Calculated properties

- BaSi2-type strontium digermanide: r²SCAN total magnetic moment per formula unit 0.00 μB
- AuRbS2Zn in #67: r2SCAN+rVV10 total magnetic moment per formula unit 0.00 μB
- Ca3Al7Si5 in P31m: r²SCAN total magnetic moment per formula unit 0.00 μB
- NdTaO4 in I41/a: r²SCAN (remark: 4f moments left out) total magnetic moment per formula unit 0.00 μB
- AlB2-type chromium diboride in #191: HSE (remark: other calculations of this phase find no net moment) total magnetic moment per formula unit 2.34 μB
- Hf2TaNbTi4O16 in Imm2: r²SCAN (remark: another spin order may be lower) total magnetic moment per formula unit 2.00 μB
- silicon monophosphide (SiP) in #36: HSE total magnetic moment per formula unit 0.00 μB
- Eu3BrCl5 in P3m1: r²SCAN total magnetic moment per formula unit 21.00 μB
- K2CoTe2 in Ibam: r²SCAN total magnetic moment per formula unit 0.00 μB
- FeNi4Pt4Ru in #99: GGA-PBEsol (remark: another spin order may be lower) total magnetic moment per formula unit 6.13 μB
- cesium sodium iron chloride double perovskite in #225: GGA-PBEsol (remark: other calculations of this phase find no net moment) total magnetic moment per formula unit 5.0 μB
- Mg3Nb6O11 in P-3m1: r²SCAN total magnetic moment per formula unit 0.00 μB
- RbKNiF4 in P4/mmm: PBE+U total magnetic moment per formula unit 0.00 μB
- Zr4V2W3Re3 in R-3m: r²SCAN total magnetic moment per formula unit 0.00 μB
- InMg2SbTe2 in #186: r2SCAN+rVV10 total magnetic moment per formula unit 0.00 μB
- Ag2AuRh in #65: GGA-PBEsol total magnetic moment per formula unit 0.47 μB
- RuCo4Ni in P3m1: r²SCAN (remark: another spin order may be lower) total magnetic moment per formula unit 7.64 μB
- CsFeH6K2 in #139: r²SCAN total magnetic moment per formula unit 0.00 μB
- Zr5AgSn3 in P63/mcm: r²SCAN total magnetic moment per formula unit 0.00 μB
- HMnO4Sr2 in #4: r2SCAN+U (remark: the magnetic order is undecided) total magnetic moment per formula unit 4.0 μB
- Zr3VRu4 in Im-3m: LDA (VWN) (remark: another spin order may be lower) total magnetic moment per formula unit 0.58 μB
- Cr2CuN3 in #166: r²SCAN total magnetic moment per formula unit 4.00 μB
- Hf2O6Pd in #14: r²SCAN total magnetic moment per formula unit 0.00 μB
- Mn3Ni in #115: r²SCAN (remark: the magnetic order is undecided) total magnetic moment per formula unit 0.00 μB
- 1T-vanadium(IV) selenide: MN15-L total magnetic moment per formula unit 1.06 μB
- AcInPd in #62: r²SCAN total magnetic moment per formula unit 0.00 μB
- NaPbLaO4 in Pmc21: r²SCAN total magnetic moment per formula unit 0.00 μB
- CaNa2O7V2 in #139: PBE+U total magnetic moment per formula unit 0.00 μB
- Ge2I2Te in #166: r2SCAN+D4 total magnetic moment per formula unit 0.00 μB
- B5MgNb2 in #166: r²SCAN total magnetic moment per formula unit 0.00 μB
- O6SrUV in #149: r2SCAN+U total magnetic moment per formula unit 1.00 μB
- MgFePt6 in P4/mmm: r²SCAN total magnetic moment per formula unit 4.73 μB